DFT results

Formula, Symmetry, System, Functional, Remark, Result
gallium arsenide, -, B_Ga-H_i, HSE06, -, pairing energy (positive = bound) for B_Ga[0] + H_i[+] ⇌ (B_Ga–H_i)[+] 0.18 eV; pairing energy (positive = bound) for B_Ga[0] + H_i[+] + e⁻ ⇌ (B_Ga–H_i)[0] 1.10 eV; pairing energy (positive = bound) for B_Ga[0] + H_i[−] ⇌ (B_Ga–H_i)[−] 1.02 eV
ordered Sr0.5Ca2.5Sb2, "C2/m, monoclinic", -, r2SCAN+rVV10, -, electron density-of-states effective mass 1.1 m0; effective conduction band density of states (300 K) 2.8e+19 cm^-3; energy separation to the next conduction band 0.40 eV; hole effective mass 0.50 m0; m_dh* 0.98 m0; effective DOS N_v (T = 300 K) 2.4e+19 cm^-3
monoclinic Ga2O3(100)/KN3(001) interface, -, -, r2SCAN+rVV10, -, W_sep 0.35 J m-2; minimum distance across the interface d_min 2.21 Å; interface dipole potential step ΔV 0.90 eV
PtSnP, "P21/c, monoclinic", -, r²SCAN, -, formation energy -0.55 eV per atom
HfPtZn, "P-62m, hexagonal", -, r²SCAN, -, ρ × λ (worst axis) 21.6 ×10⁻¹⁶ Ω m²
VOs, "Pm-3m, cubic", "(100) face, terminated by half a plane of V over Os", r²SCAN, -, surface energy per unit area 3.39 J m-2
LaSc2NiIr2Sn3, Amm2, -, r²SCAN, -, 5d orbital population per La atom (occupied states) 2.5; centroid of the occupied La 5d PDOS (E_F = 0) -2.83 eV; 4f orbital population per La atom (occupied states) 0.2; centroid of the occupied La 4f PDOS (E_F = 0) -1.91 eV; 3d orbital population per Sc atom (occupied states) 1.8; centroid of the occupied Sc 3d PDOS (E_F = 0) -2.23 eV
Ba2CuGeSi2, "Fmmm, orthorhombic", -, r²SCAN, -, absorptive part of the interband relative permittivity at 0.5 eV 10; absorptive part of the interband relative permittivity at 0.75 eV 17; absorptive part of the interband relative permittivity at 1 eV 17; absorptive part of the interband relative permittivity at 1.25 eV 13; absorptive part of the interband relative permittivity at 1.5 eV 13; absorptive part of the interband relative permittivity at 2 eV 13
YAl3N4, Cm, holes, r2SCAN with spin–orbit coupling, -, Seebeck coefficient at 600 K and a carrier concentration of 1e+18 cm⁻³ 749 uV/K; Seebeck coefficient at 600 K and a carrier concentration of 1e+19 cm⁻³ 551 uV/K; Seebeck coefficient at 600 K and a carrier concentration of 1e+20 cm⁻³ 352 uV/K; Seebeck coefficient at 600 K and a carrier concentration of 1e+21 cm⁻³ 156 uV/K
Ba2Zn7Al, "P-4m2, tetragonal", -, r²SCAN, -, closest Zn–Zn contact distance 2.58 Å; minimum Zn–Al interatomic distance 2.62 Å; minimum Ba–Zn interatomic distance 3.46 Å
AgV2O6H, "C2/c, monoclinic", -, r²SCAN, -, 4d orbital population per Ag atom (occupied states) 9.8; barycentre of the filled part of the Ag 4d band referenced to the valence band edge E_v -1.39 eV; 3d orbital population per V atom (occupied states) 2.9; barycentre of the filled part of the V 3d band referenced to the valence band edge E_v -4.28 eV; 2p orbital population per O atom (occupied states) 4.8; barycentre of the filled part of the O 2p band referenced to the valence band edge E_v -3.43 eV
LaTiIr2Ga, "I-4m2, tetragonal", -, r²SCAN, -, free-carrier plasma energy without interband screening 3.58 eV; smallest eigenvalue of the unscreened plasma frequency tensor 2.60 eV; lowest-energy plasmon 13.84 eV; solar energy absorption of an opaque layer 45 %; T_lum (film thickness 10 nm) 19 %; hyperbolic bandwidth 0.00 eV
Hf3N, P6322, -, PBEsol with spin–orbit coupling, -, electron–phonon coupling constant λ 0.19; Σλ_ν/λ for the three lowest phonon branches (ν = 1–3) 27 %; SC transition temperature (Tc) 0.00 K; anisotropic T_c 0.00 K; phonon-enhanced Sommerfeld coefficient 3.2 mJ/(K² mol of formula units); N(E_F) for both spins 0.28 per eV per atom
Ga3VO6, "P-1, triclinic", -, r2SCAN+U, -, FM stabilisation energy against the most favourable competing order -15 meV per magnetic atom
ordered Sc7Zr0.5Ti0.5, "Amm2, orthorhombic", -, r²SCAN, -, Zr local moment 0.04 Bohr magnetons; Ti local moment -0.84 Bohr magnetons
YIr2Sn2, "P4/nmm, tetragonal", -, r²SCAN, -, ρ × λ (worst axis) 37.6 ×10⁻¹⁶ Ω m²
RaICl, Pnma, -, r2SCAN+rVV10, -, V/N 36.7 A^3/atom
HfCoSn, "P-62m, hexagonal", Mössbauer signal from 119Sn nuclei, r²SCAN, -, Sn isomer shift relative to CaSnO3 or SnO2 1.47 mm/s; quadrupolar splitting for Sn 0.38 mm/s; zz component of the Sn electric-field-gradient tensor in its principal axis system -4.36 ×10²¹ V/m²; tin electric field gradient (EFG) asymmetry parameter 0.50
PtLi7, "Fm-3m, cubic", -, r²SCAN, -, formation energy -0.17 eV per atom
BiCrTiO6, "P42nm, tetragonal", -, r2SCAN+U, -, "root mean square atomic displacement (O, ∥ c, 298 K) 0.066 Å; rms displacement of O perpendicular to c at 298 K 0.080 Å"
Mn3Fe2As2S, I4/mmm, -, r²SCAN, -, bulk modulus B_0 91 GPa
ZnYAlSeTe3, "P1, triclinic", -, MACE-MPA-0 (machine-learned potential), -, lowest optical-branch frequency at the BZ center (negative for an imaginary mode) 47.62 cm^-1
Sr4Al6O12Se, "I-43m, cubic", holes, r2SCAN with spin–orbit coupling, "The holes are so heavy that they may hop rather than move in bands, which the calculation assumes", Seebeck coefficient at 900 K and a carrier concentration of 1e+18 cm⁻³ 793 uV/K; Seebeck coefficient at 900 K and a carrier concentration of 1e+19 cm⁻³ 595 uV/K; Seebeck coefficient at 900 K and a carrier concentration of 1e+20 cm⁻³ 396 uV/K; Seebeck coefficient at 900 K and a carrier concentration of 1e+21 cm⁻³ 190 uV/K
amorphous Si65Al21B14 oxide, -, -, r2SCAN+rVV10, a learned potential made the glass; the cells have voids; this method failed its lab check; its conductivities tend to be low, AF thermal conductivity at 100 K 0.423 W/(m K); AF thermal conductivity at 150 K 0.595 W/(m K); AF thermal conductivity at 200 K 0.717 W/(m K); AF thermal conductivity at 250 K 0.806 W/(m K); AF thermal conductivity at 400 K 0.964 W/(m K); AF thermal conductivity at 500 K 1.02 W/(m K)